{"compound": "CdZnSe2", "space_group": "P-3m1", "method": "optB88-vdW", "unit cell volume [Å³]": 202.2, "number of formula units Z": 2, "volume per atom [Å³]": 25.27}
{"compound": "La8P3SeS4", "space_group": "R-3m", "method": "r²SCAN+rVV10", "volume of the conventional unit cell (hexagonal axes) [Å³]": 1272, "number of formula units Z": 3}
{"compound": "K2TeAt6", "space_group": "I4/m", "method": "PET-MAD-S 1.6 (machine-learned potential)", "cell volume [Å³]": 862.4, "number of atoms in the cell": 18, "volume per atom [Å³]": 47.91}
{"compound": "CaLa3In2", "space_group": "P4/mmm", "method": "PBEsol", "unit cell volume [Å³]": 181.0, "number of formula units Z": 1}
{"compound": "TiSi2S6", "space_group": "P-31m", "method": "MS1", "conventional cell volume (9 atoms) [Å³]": 156.6}
{"compound": "Ru10CuPd", "space_group": "P-6m2", "method": "MACE-MPA-0 (machine-learned potential)", "volume of the conventional unit cell (12 atoms) [Å³]": 166.5}
{"compound": "Fe3CrO6", "space_group": "R-3", "method": "r²SCAN+U", "unit-cell volume (hexagonal axes) [Å³]": 602.4, "number of atoms in the cell": 60, "volume per atom [Å³]": 10.04}
{"compound": "KAu5", "space_group": "P6/mmm", "method": "r²SCAN", "unit-cell volume [Å³]": 128.2, "number of atoms in the cell": 6}
{"compound": "Si7Ge9", "space_group": "P3m1", "method": "r²SCAN", "volume of the conventional unit cell [Å³]": 344.1, "number of atoms in the cell": 16}
{"compound": "La2YAl3O9", "space_group": "Cmmm", "method": "PBEsol", "conventional cell volume [Å³]": 313.9, "number of atoms in the cell": 30}
{"compound": "Hg2TeS", "space_group": "Fmmm", "method": "LDA", "cell volume V [Å³]": 783.4, "number of atoms in the cell": 32}
{"compound": "MgZn2O3", "space_group": "Cm", "method": "PBEsol", "volume of the unit cell [Å³]": 284.7, "number of formula units Z": 4, "volume per atom [Å³]": 11.86}
{"compound": "In2Ga2Al3As7", "space_group": "R3m", "method": "PET-MAD-S 1.6 (machine-learned potential)", "volume of the unit cell (hexagonal axes) [Å³]": 1026, "number of formula units Z": 3}
{"compound": "Li3AlAs2", "space_group": "Ibam", "method": "r²SCAN", "unit cell volume (Z = 4) [Å³]": 427.7, "volume per atom [Å³]": 17.82}
{"compound": "Zr3InC4", "space_group": "Pm-3m", "method": "r²SCAN", "cell volume V [Å³]": 106.2, "number of formula units Z": 1}
{"compound": "LaBiAl2O6", "space_group": "P42/mcm", "method": "PBEsol", "volume of the conventional unit cell (20 atoms) [Å³]": 214.7}